Formula & Symmetry & Theory & Remark & Result & measured \\
\hline
In$_{5}$Ir$_{2}$Zr$_{4}$ & P2/m, monoclinic & r2SCAN meta-GGA & - & ΔE$_{hull}$ 31 meV atom⁻¹; crystal binding energy relative to isolated atoms 5.07 eV/atom; DOS at the Fermi level 0.36 per eV per atom; γ$_{band}$ 9.3 mJ/(mol K²); mass density 9.37 g cm⁻³; formation energy with SOC -0.612 eV/atom & - \\
In$_{2}$Ag$_{5}$Mg$_{2}$ & Amm2, orthorhombic & r2SCAN meta-GGA & - & ΔE$_{hull}$ 53 meV atom⁻¹; crystal binding energy relative to isolated atoms 2.60 eV/atom; DOS at the Fermi level 0.17 per eV per atom; γ$_{band}$ 3.51 mJ/(mol K²); mass density 8.05 g cm⁻³ & - \\
AlGaNb$_{2}$Ti$_{4}$H$_{2}$ & C2, monoclinic & a learned potential, harmonic, at constant volume, without any electrons' part, on a structure that the potential relaxed and DFT didn't & - & MLIP harmonic C$_{V}$(298 K) 188 J/(mol K) & - \\
AlOCl & Pca2$_{1}$, orthorhombic & r2SCAN+rVV10 & - & Cv (T = 50 K) 13.8 J/(mol K); Cv (T = 100 K) 26.7 J/(mol K); Cv (T = 200 K) 43.8 J/(mol K); Cv (T = 298 K) 54.9 J/(mol K); Cv (T = 600 K) 68.1 J/(mol K); Cv (T = 1000 K) 72.3 J/(mol K) & AlOCl (phase not stated): heat capacity 56.9 J/(mol K) (298 K) \\
chalcopyrite BeSiAs$_{2}$ & - & r2SCAN meta-GGA & - & vibrational contribution to the entropy at 50 K 6.0 J/(mol K); vibrational contribution to the entropy at 100 K 23.6 J/(mol K); vibrational contribution to the entropy at 200 K 59.6 J/(mol K); vibrational contribution to the entropy at 298 K 89.6 J/(mol K); vibrational contribution to the entropy at 600 K 151.6 J/(mol K); vibrational contribution to the entropy at 1000 K 200.8 J/(mol K) & - \\
Ti3Zn2Al4 & C2/m & r2SCAN meta-GGA & - & ΔE$_{hull}$ 50 meV atom⁻¹; crystal binding energy relative to isolated atoms 3.85 eV/atom; DOS at the Fermi level 0.39 per eV per atom; γ$_{band}$ 8.19 mJ/(mol K²); mass density 4.55 g cm⁻³ & - \\
B$_{4}$PAs$_{2}$Sb & Pmm2, orthorhombic & DFT (PBEsol) & - & min. optical phonon freq. at Γ (imag. as negative) 133.4 cm^-1; α$_{V}$/3 (300 K) 3.934 ppm/K; Grüneisen parameter at room temperature 0.797; C$_{p}$ at room temperature 136.64 J/(mol K); entropy at 298.15 K 125.44 J/(mol K) & - \\
a-Al$_{0.89}$Si$_{0.11}$O$_{x}$ & - & r2SCAN+rVV10 & a learned potential made the glass & phonon contribution to the entropy at room temperature 1.56 k_B per atom; zero-point energy (ZPE) 93.1 meV atom⁻¹ & - \\